Simulation summary

Within r2SCAN+rVV10, a-C–H (60 at.% C and 40 at.% H, 2.391 g/cc) (remark: a learned potential made the glass; the glass is under strong stress) is found to have a harmonic heat capacity at 100 K of 0.112 J/(g K), a harmonic heat capacity at 150 K of 0.259 J/(g K), a harmonic heat capacity at 200 K of 0.433 J/(g K), a harmonic heat capacity at 250 K of 0.625 J/(g K), a harmonic heat capacity at 300 K of 0.826 J/(g K) and a harmonic heat capacity at 400 K of 1.22 J/(g K).
a-Ni55N31Si14 was studied in DFT (r2SCAN) (remark: a learned potential made the glass), where its harmonic heat capacity at 500 K equals 0.555 J/(g K) and its harmonic heat capacity at 600 K equals 0.571 J/(g K).
Within DFT (r2SCAN), W57Ti35Zn8 metallic glass (remark: a learned potential made the glass; some cells are partly ordered) is found to have a harmonic heat capacity at 500 K of 0.193 J/(g K) and a harmonic heat capacity at 600 K of 0.194 J/(g K).
Within r2SCAN+rVV10, amorphous HfO2-doped Y2O3 (13.1 mol% HfO2) (remark: a learned potential made the glass) is found to have a harmonic heat capacity at 500 K of 0.485 J/(g K) and a harmonic heat capacity at 600 K of 0.497 J/(g K).
amorphous Ge30Te57Se13 was studied in r2SCAN+rVV10 (remark: a learned potential made the glass), where its harmonic heat capacity at 100 K equals 0.184 J/(g K), its harmonic heat capacity at 150 K equals 0.209 J/(g K), its harmonic heat capacity at 200 K equals 0.221 J/(g K), its harmonic heat capacity at 250 K equals 0.227 J/(g K), its harmonic heat capacity at 300 K equals 0.230 J/(g K) and its harmonic heat capacity at 400 K equals 0.233 J/(g K).
a-MgO-Al2O3-HfO2 (29.4 mol% HfO2 and 22.7 mol% Al2O3, balance MgO) was studied in r2SCAN+rVV10 (remark: a learned potential made the glass), where its harmonic heat capacity at 500 K equals 0.618 J/(g K) and its harmonic heat capacity at 600 K equals 0.644 J/(g K).
Within r2SCAN+rVV10, a-B2O3-SiO2-CaO (28.2 mol% B2O3 and 21.8 mol% CaO, balance SiO2) (remark: a learned potential made the glass) is found to have a harmonic heat capacity at 500 K of 1.03 J/(g K) and a harmonic heat capacity at 600 K of 1.11 J/(g K).
Within r2SCAN+rVV10, a-ZnO-Ga2O3-SiO2-SnO2 (23.9 mol% SiO2, 17 mol% SnO2 and 13.6 mol% Ga2O3, balance ZnO) (remark: a learned potential made the glass) is found to have a harmonic heat capacity at 500 K of 0.595 J/(g K) and a harmonic heat capacity at 600 K of 0.619 J/(g K).
Within DFT (r2SCAN), amorphous Mg60Ni21Al19 (remark: a learned potential made the glass) is found to have a harmonic heat capacity at 100 K of 0.416 J/(g K), a harmonic heat capacity at 150 K of 0.565 J/(g K), a harmonic heat capacity at 200 K of 0.643 J/(g K), a harmonic heat capacity at 250 K of 0.686 J/(g K), a harmonic heat capacity at 300 K of 0.712 J/(g K) and a harmonic heat capacity at 400 K of 0.740 J/(g K).
a-HfO2-ZrO2-BaO (29 mol% ZrO2 and 25 mol% BaO, balance HfO2) was studied in r2SCAN+rVV10 (remark: a learned potential made the glass), where its harmonic heat capacity at 100 K equals 0.145 J/(g K), its harmonic heat capacity at 150 K equals 0.207 J/(g K), its harmonic heat capacity at 200 K equals 0.255 J/(g K), its harmonic heat capacity at 250 K equals 0.290 J/(g K), its harmonic heat capacity at 300 K equals 0.315 J/(g K) and its harmonic heat capacity at 400 K equals 0.346 J/(g K).
a-Si0.76N0.24 (2.463 g/cc) was studied in r2SCAN+rVV10 (remark: a learned potential made the glass), where its harmonic heat capacity at 100 K equals 0.249 J/(g K), its harmonic heat capacity at 150 K equals 0.414 J/(g K), its harmonic heat capacity at 200 K equals 0.545 J/(g K), its harmonic heat capacity at 250 K equals 0.644 J/(g K), its harmonic heat capacity at 300 K equals 0.718 J/(g K) and its harmonic heat capacity at 400 K equals 0.816 J/(g K).
Within r2SCAN+rVV10, a-ZrO2-Al2O3-Ta2O5 (24.8 mol% Al2O3 and 21.2 mol% Ta2O5, balance ZrO2) (remark: a learned potential made the glass) is found to have a harmonic heat capacity at 100 K of 0.155 J/(g K), a harmonic heat capacity at 150 K of 0.245 J/(g K), a harmonic heat capacity at 200 K of 0.318 J/(g K), a harmonic heat capacity at 250 K of 0.374 J/(g K), a harmonic heat capacity at 300 K of 0.417 J/(g K) and a harmonic heat capacity at 400 K of 0.474 J/(g K).
Within r2SCAN+rVV10, a-HfO2-Ta2O5-Al2O3-Sc2O3 (20.1 mol% Ta2O5, 15.3 mol% Al2O3 and 3.5 mol% Sc2O3, balance HfO2) (remark: a learned potential made the glass) is found to have a harmonic heat capacity at 500 K of 0.384 J/(g K) and a harmonic heat capacity at 600 K of 0.398 J/(g K).
amorphous Hf93Ti7 oxide was studied in r2SCAN+rVV10 (remark: a learned potential made the glass), where its harmonic heat capacity at 100 K equals 0.118 J/(g K), its harmonic heat capacity at 150 K equals 0.175 J/(g K), its harmonic heat capacity at 200 K equals 0.221 J/(g K), its harmonic heat capacity at 250 K equals 0.255 J/(g K), its harmonic heat capacity at 300 K equals 0.280 J/(g K) and its harmonic heat capacity at 400 K equals 0.313 J/(g K).
Ni60Co24B16 metallic glass was studied in DFT (r2SCAN) (remark: a learned potential made the glass), where its harmonic heat capacity at 100 K equals 0.231 J/(g K), its harmonic heat capacity at 150 K equals 0.322 J/(g K), its harmonic heat capacity at 200 K equals 0.375 J/(g K), its harmonic heat capacity at 250 K equals 0.407 J/(g K), its harmonic heat capacity at 300 K equals 0.428 J/(g K) and its harmonic heat capacity at 400 K equals 0.452 J/(g K).
Within r2SCAN+rVV10, a-In0.64Ga0.36O1.5 (remark: a learned potential made the glass) is found to have a harmonic heat capacity at 100 K of 0.175 J/(g K), a harmonic heat capacity at 150 K of 0.255 J/(g K), a harmonic heat capacity at 200 K of 0.317 J/(g K), a harmonic heat capacity at 250 K of 0.362 J/(g K), a harmonic heat capacity at 300 K of 0.395 J/(g K) and a harmonic heat capacity at 400 K of 0.436 J/(g K).